Compound; Space group; Functional; Remark; Total spin moment [μB per formula unit]
Al5Fe6Ga; Cmmm; DFT-r2SCAN; -; 0.00
ScGaO2; P-3; DFT-r2SCAN; -; 0.00
CCr2Os7; P-6m2; DFT-r2SCAN; -; 0.00
HfO3Yb; Pnma; DFT-r2SCAN; -; 0.00
CrLi2O4Sr; I-42m; r2SCAN+U; -; 0.00
Rb2CrVCl6; I4/mmm; r2SCAN+rVV10; -; 0.00
As4Ba3CuLa; Pc; DFT-r2SCAN; -; 0.00
Co2Li3O5; C2; r2SCAN+U; -; 0.00
GdMn2O5; Pbam; r2SCAN+U; -; 0.00
Pb7Al16CrSe16S16; P2; HSEsol; the magnetic order is undecided; 4.00
CoGa4Ti5; P4/mmm; DFT-r2SCAN; -; 0.00
Ni3V2; Cmcm; DFT-r2SCAN; other calculations of this phase find no net moment; 1.98
CsKCdO2; Pnma; DFT-r2SCAN; -; 0.00
Co9Sc2Zr; R-3m; DFT-r2SCAN; -; 12.01
FeGaU; P-62m; PBEsol+SOC; -; 0.36
As2Ba2Zn; Ibam; DFT-r2SCAN; -; 0.00